Calculated properties

- TiFe5 (space group Cmmm): r2SCAN with spin–orbit coupling total spin magnetisation (μ₀M_spin) 1.67 T
- Fe13Si3 (space group Amm2): r2SCAN with spin–orbit coupling total spin magnetisation (μ₀M_spin) 2.02 T
- CoPd9Pt2 (space group P4/mmm): r2SCAN with spin–orbit coupling total spin magnetisation (μ₀M_spin) 0.41 T
- V3NiP4 (space group Pm): r2SCAN with spin–orbit coupling total spin magnetisation (μ₀M_spin) 0.10 T
- Co5Ni (space group C2/m): r2SCAN with spin–orbit coupling total spin magnetisation (μ₀M_spin) 1.80 T
- CrNb2S6 (space group C2/m): r2SCAN with spin–orbit coupling total spin magnetisation (μ₀M_spin) 0.17 T
- Ca2Co2P2N (space group C2/m): r2SCAN with spin–orbit coupling total spin magnetisation (μ₀M_spin) 0.18 T
- Zr3VPd12 (space group P4/mmm): r2SCAN with spin–orbit coupling total spin magnetisation (μ₀M_spin) 0.09 T